Simulation summary

Bi2GeLa5 in Pbam, orthorhombic was studied in r2SCAN+rVV10, where its mean Bader basin volume (La) equals 28.1 Å³, its mean Bader basin volume (Ge) equals 36.6 Å³ and its mean Bader basin volume (Bi) equals 43.7 Å³. Ge4Mo2Sc3 in Pnma, orthorhombic was studied in DFT (r2SCAN), where its mean Bader basin volume (Sc) equals 11.2 Å³, its mean Bader basin volume (Mo) equals 17.9 Å³ and its mean Bader basin volume (Ge) equals 21.5 Å³. Br5CaHgRb in C2/c, monoclinic was studied in r2SCAN+rVV10, where its mean Bader basin volume (Rb) equals 29.6 Å³, its mean Bader basin volume (Ca) equals 13.8 Å³, its mean Bader basin volume (Hg) equals 26.5 Å³ and its mean Bader basin volume (Br) equals 41.9 Å³. Within DFT (r2SCAN), Pd10SrY in Pmmm, orthorhombic is found to have a mean Bader basin volume (Sr) of 17.8 Å³, a mean Bader basin volume (Y) of 15.7 Å³ and a mean Bader basin volume (Pd) of 18.4 Å³. Within DFT (r2SCAN), HfSiZr in P-62m, hexagonal is found to have a mean Bader basin volume (Hf) of 17.1 Å³, a mean Bader basin volume (Zr) of 16.6 Å³ and a mean Bader basin volume (Si) of 24.2 Å³. Within r2SCAN+rVV10, As2Ge4Te7 in R-3m, rhombohedral is found to have a mean Bader basin volume (Ge) of 19.7 Å³, a mean Bader basin volume (As) of 21.1 Å³ and a mean Bader basin volume (Te) of 32.9 Å³. Rh3PdGe4 in Pm was studied in DFT (r2SCAN), where its mean Bader basin volume (Rh) equals 16.6 Å³, its mean Bader basin volume (Pd) equals 16.8 Å³ and its mean Bader basin volume (Ge) equals 14.0 Å³. AlBr3 in P21/c, monoclinic was studied in r2SCAN+rVV10, where its mean Bader basin volume (Al) equals 5.5 Å³ and its mean Bader basin volume (Br) equals 40.8 Å³. Within DFT (r2SCAN), Fe2GaNb in P4/mmm, tetragonal is found to have a mean Bader basin volume (Fe) of 13.0 Å³, a mean Bader basin volume (Nb) of 14.1 Å³ and a mean Bader basin volume (Ga) of 14.4 Å³. IrO5P in C2/c, monoclinic was studied in DFT (r2SCAN), where its mean Bader basin volume (Ir) equals 11.2 Å³, its mean Bader basin volume (P) equals 2.8 Å³ and its mean Bader basin volume (O) equals 13.9 Å³. Within DFT (r2SCAN), Ca2LaPd in Cmcm, orthorhombic is found to have a mean Bader basin volume (Ca) of 19.2 Å³, a mean Bader basin volume (La) of 46.4 Å³ and a mean Bader basin volume (Pd) of 44.2 Å³. Within r2SCAN+rVV10, C16H26Co2O4P2 in P-1, triclinic is found to have a mean Bader basin volume (Co) of 10.5 Å³, a mean Bader basin volume (H) of 6.9 Å³, a mean Bader basin volume (C) of 11.2 Å³, a mean Bader basin volume (P) of 9.6 Å³ and a mean Bader basin volume (O) of 20.4 Å³. Within DFT (r2SCAN), ScMn2Al10 in Cmcm is found to have a mean Bader basin volume (Sc) of 12.4 Å³, a mean Bader basin volume (Mn) of 23.6 Å³ and a mean Bader basin volume (Al) of 14.4 Å³. Within r2SCAN+rVV10, AgAlGeTe4 in I-4, tetragonal is found to have a mean Bader basin volume (Ag) of 24.7 Å³, a mean Bader basin volume (Al) of 8.9 Å³, a mean Bader basin volume (Ge) of 20.6 Å³ and a mean Bader basin volume (Te) of 40.5 Å³. Within r2SCAN+rVV10, Ba2MgZrSe5 in Cmc21 is found to have a mean Bader basin volume (Ba) of 26.8 Å³, a mean Bader basin volume (Mg) of 6.6 Å³, a mean Bader basin volume (Zr) of 14.1 Å³ and a mean Bader basin volume (Se) of 36.3 Å³. InTi in P4/mmm, tetragonal was studied in DFT (r2SCAN), where its mean Bader basin volume (Ti) equals 14.1 Å³ and its mean Bader basin volume (In) equals 24.6 Å³. Co9HfSc2 in R-3m, rhombohedral was studied in DFT (r2SCAN), where its mean Bader basin volume (Sc) equals 10.4 Å³, its mean Bader basin volume (Hf) equals 14.2 Å³ and its mean Bader basin volume (Co) equals 13.6 Å³. CGeMn2SiY2 in Cm, monoclinic was studied in DFT (r2SCAN), where its mean Bader basin volume (Y) equals 15.0 Å³, its mean Bader basin volume (Mn) equals 13.3 Å³, its mean Bader basin volume (Ge) equals 23.7 Å³, its mean Bader basin volume (Si) equals 22.6 Å³ and its mean Bader basin volume (C) equals 15.1 Å³. DyK3O6Y2 in C2/m, monoclinic was studied in DFT (r2SCAN), where its mean Bader basin volume (K) equals 18.5 Å³, its mean Bader basin volume (Dy) equals 13.8 Å³, its mean Bader basin volume (Y) equals 12.7 Å³ and its mean Bader basin volume (O) equals 16.2 Å³. Within DFT (r2SCAN), CaPd3Si2 in Imma, orthorhombic is found to have a mean Bader basin volume (Ca) of 13.8 Å³, a mean Bader basin volume (Pd) of 19.7 Å³ and a mean Bader basin volume (Si) of 13.7 Å³. Within DFT (r2SCAN), Ge3KO9Sb in P-6c2, hexagonal is found to have a mean Bader basin volume (K) of 21.5 Å³, a mean Bader basin volume (Ge) of 7.9 Å³, a mean Bader basin volume (Sb) of 8.6 Å³ and a mean Bader basin volume (O) of 16.7 Å³. Within r2SCAN+rVV10, Cl8Ge3Tl2 in C2/m, monoclinic is found to have a mean Bader basin volume (Tl) of 33.0 Å³, a mean Bader basin volume (Ge) of 16.7 Å³ and a mean Bader basin volume (Cl) of 31.1 Å³. Ag6BiSn in P-6m2, hexagonal was studied in DFT (r2SCAN), where its mean Bader basin volume (Ag) equals 18.5 Å³, its mean Bader basin volume (Sn) equals 22.2 Å³ and its mean Bader basin volume (Bi) equals 24.3 Å³. Within r2SCAN+U, O5PW in C2/c, monoclinic is found to have a mean Bader basin volume (W) of 9.7 Å³, a mean Bader basin volume (P) of 2.7 Å³ and a mean Bader basin volume (O) of 14.8 Å³.